Computed values

Q: What does r2SCAN give for orthorhombic Ru5Cr2V (space group Fmm2)?
A: The energy above hull is 86 meV/atom, the cohesive energy is 5.40 eV/atom, the states at Fermi level is 0.92 per eV per atom, the unenhanced Sommerfeld coefficient is 17.36 mJ/(mol K²) and the density is 10.28 g/cm³.

Q: What does r2SCAN+rVV10 give for rhombohedral Sn2AsTe (space group R-3m)?
A: The energy above hull is 36 meV/atom, the cohesive energy is 3.28 eV/atom, the states at Fermi level is 0.54 per eV per atom, the unenhanced Sommerfeld coefficient is 5.12 mJ/(mol K²), the density is 6.74 g/cm³ and the formation energy with spin-orbit coupling is -0.145 eV/atom.

Q: What does r2SCAN give for tetragonal Mn2CuGeS4 (space group I-42m)?
A: The energy above hull is 105 meV/atom, the cohesive energy is 3.91 eV/atom, the states at Fermi level is 0.04 per eV per atom, the unenhanced Sommerfeld coefficient is 0.80 mJ/(mol K²) and the density is 3.76 g/cm³.

Task: estimate the r2SCAN result for tetragonal In8MnLa2 (space group P4/mmm).
Answer: energy above hull 0.0 meV/atom, cohesive energy 3.20 eV/atom, states at Fermi level 0.37 per eV per atom, unenhanced Sommerfeld coefficient 9.6 mJ/(mol K²) and density 7.28 g/cm³

Task: estimate the r2SCAN result for tetragonal AgRuSc2 (space group P4/mmm).
Answer: energy above hull 0.0 meV/atom, cohesive energy 4.83 eV/atom, states at Fermi level 0.49 per eV per atom, unenhanced Sommerfeld coefficient 4.64 mJ/(mol K²) and density 6.83 g/cm³

Task: estimate the r2SCAN result for hexagonal magnesium germanide (Mg2Ge) (space group P-62m).
Answer: energy above hull 101 meV/atom, cohesive energy 2.68 eV/atom, states at Fermi level 0.15 per eV per atom, unenhanced Sommerfeld coefficient 1.05 mJ/(mol K²) and density 3.38 g/cm³
In experiments on Mg2Ge (antifluorite, Fm-3m), the density is 3.08 g/cm³.

Q: What does r2SCAN give for tetragonal CuSrGe3 (space group I4mm)?
A: The energy above hull is 42 meV/atom, the cohesive energy is 3.80 eV/atom, the states at Fermi level is 0.20 per eV per atom, the unenhanced Sommerfeld coefficient is 2.40 mJ/(mol K²) and the density is 6.15 g/cm³.

Task: estimate the r2SCAN result for tetragonal FeCrLaP2 (space group I-4m2).
Answer: energy above hull 125 meV/atom, cohesive energy 4.68 eV/atom, states at Fermi level 0.28 per eV per atom, unenhanced Sommerfeld coefficient 3.25 mJ/(mol K²) and density 6.06 g/cm³

Task: estimate the r2SCAN result for orthorhombic GaMo5Nb6 (space group Immm).
Answer: energy above hull 41 meV/atom, cohesive energy 5.96 eV/atom, states at Fermi level 0.56 per eV per atom, unenhanced Sommerfeld coefficient 15.8 mJ/(mol K²) and density 9.18 g/cm³

Task: estimate the r2SCAN result for Zr3Fe8Si (space group R3m).
Answer: energy above hull 122 meV/atom, cohesive energy 5.08 eV/atom, states at Fermi level 0.40 per eV per atom, unenhanced Sommerfeld coefficient 11.3 mJ/(mol K²) and density 7.29 g/cm³

Q: What does r2SCAN give for tetragonal BiAg4Pd3 (space group I4/mmm)?
A: The energy above hull is 91 meV/atom, the cohesive energy is 3.31 eV/atom, the states at Fermi level is 0.35 per eV per atom, the unenhanced Sommerfeld coefficient is 6.56 mJ/(mol K²), the density is 11.32 g/cm³ and the formation energy with spin-orbit coupling is -0.033 eV/atom.

Task: estimate the r2SCAN result for Mo9O26 (space group P2/c).
Answer: energy above hull 0.0 meV/atom, cohesive energy 5.65 eV/atom, states at Fermi level 0.03 per eV per atom, unenhanced Sommerfeld coefficient 2.8 mJ/(mol K²) and density 4.24 g/cm³